* rhombohedral CrSbO3 in R3c: r²SCAN+rVV10 total spin moment per formula unit 0.00 μB
* RuP4 in P41212: DFT (r2SCAN) total spin moment per formula unit 0.00 μB
* orthorhombic La3FeBi in Amm2: r²SCAN+rVV10 total spin moment per formula unit 0.00 μB
* Ra6Pt2TlBi in Pmc21: r²SCAN+rVV10 total spin moment per formula unit 0.35 μB
* monoclinic CuGaGeP3 in P21/c: r²SCAN+rVV10 total spin moment per formula unit 0.00 μB
* AlFe in Pm-3m: DFT-PBEsol (remark: other calculations of this phase find no net moment) total spin moment per formula unit 0.67 μB
* hexagonal Cs2KPdAu in P63/mmc: DFT-PBE total spin moment per formula unit 0.00 μB
* TiSeO4 in Pna21: r²SCAN+rVV10 total spin moment per formula unit 0.00 μB